Computed values

Calculations on a random alloy of Lu0.7Bi1.3Sn2O7 (Fd-3m) with DFT-r2SCAN (remark: The cell didn't keep the structure that is given, since the atoms of one kind of site moved 0.27 Å together, so its values are those of a distorted form) yield an average length of the lutetium–oxygen bonds in this structure of 2.46 Å and an average length of the bismuth–oxygen bonds in this structure of 2.57 Å.